## Na3InSb2 (P21/c)
r2SCAN + spin-orbit coupling results
spin-orbit-induced spin splitting in the valence band: 0.00 meV
valence-band spin-splitting coefficient α: 0.00 eV Å
CB spin splitting: 0.00 meV
spin-splitting coefficient α_CB: 0.00 eV Å